First-principles data

crystal & symmetry & system & theory & result & measured \\
\hline
Fe5Ge3O12 & Fdd2, #43 & - & HSE06 & theoretical direct band gap 1.60 eV & - \\
InIrO4 & P2/c, #13 & - & r2SCAN & total magnetic moment per atom 0.0 Bohr magnetons per atom & - \\
Hf4AgIn5 & P4/mmm, #123 & - & r2SCAN & interband part of Im ε(ω) at a photon energy of 0.5 eV 34; interband part of Im ε(ω) at a photon energy of 0.75 eV 27; interband part of Im ε(ω) at a photon energy of 1 eV 19; interband part of Im ε(ω) at a photon energy of 1.25 eV 18; interband part of Im ε(ω) at a photon energy of 1.5 eV 22; interband part of Im ε(ω) at a photon energy of 2 eV 22 & - \\
orthorhombic Cs2SO4 & - & - & BLYP & theoretical direct band gap 4.74 eV & - \\
SrPtIn & Pnma & (001) surface, ending in In over Pt & r2SCAN & change in distance of the outermost In atoms from the slab midplane on relaxation -0.10 angstrom & - \\
Cu3Si & Cmmm, #65 & - & r2SCAN & formation energy per atom 0.0 eV atom⁻¹ & Cu3Si (phase not stated): formation enthalpy = -13.6 kJ/mol, or -0.0352 eV/atom \\
InAl7N8 & Cm, #8 & - & r2SCAN & elastic stiffness C44 117 GPa; elastic stiffness C55 108 GPa; elastic stiffness C66 107 GPa; elastic stiffness C15 1.1 GPa; elastic stiffness C25 2.6 GPa; elastic stiffness C35 1.1 GPa & - \\
sulvanite Cu3NbS4 & P-43m, #215 & temperature: 300, mass of: Cu, mass: 16.0 & Boltzmann equation in r²SCAN, with Cu's mass set to 16 & relative coherence contribution to the lattice thermal conductivity at 300 K (BTE, r2SCAN, one element's mass changed) 2.42 %; Γ_4ph/Γ_total of heat-carrying phonons at 300 K (r2SCAN, BTE, mass of one element changed) 8.0 %; phonon mean free path at 50% cumulative lattice thermal conductivity at 300 K (BTE, r2SCAN, one element's mass changed) 74.7 nm; BTE-calculated LTC along the a axis at 300 K using r2SCAN with one element assigned a different mass 7.98 W/m·K; b-axis lattice thermal conductivity at 300 K (BTE, r2SCAN) with the atomic mass of one element changed 7.98 W/m·K; lattice thermal conductivity along the c axis at 300 K (BTE, r2SCAN, one element's mass modified) 7.98 W/m·K & - \\
CuCo2Sn2 & Pmma, #51 & - & PBEsol & volume 15 Å3/atom & - \\
SnGe4Si3 & I-42m, #121 & - & r2SCAN & formation energy per atom 0.0 eV atom⁻¹ & - \\
Cs3In3(PO4)4 & C2/c, #15 & - & r²SCAN shifted to the HSE06 gap & long-wavelength refractive index 1.64; clamped-ion dielectric permittivity ε(∞) 2.68; real part of the complex refractive index at 589 nm 1.65; double refraction at long wavelengths 0.020; Δn at 589 nm 0.021; νd 64 & - \\
Pb(SeO3)2 & P2_1/c, #14 & positive charge carriers (holes) & HSE06+SOC & peak relaxation-time-normalized power factor at 300 K 6.6 ×10¹⁰ W/(m K² s); peak relaxation-time-normalized power factor at 600 K 14 ×10¹⁰ W/(m K² s); peak relaxation-time-normalized power factor at 900 K 18 ×10¹⁰ W/(m K² s) & - \\